Formula  Method  Work of separation [J/m²]  Shortest distance across [Å]  Contact potential [eV]
NbGa3(112) covered by HfB2(11-20)  r2SCAN+rVV10  3.36  2.31  0.0604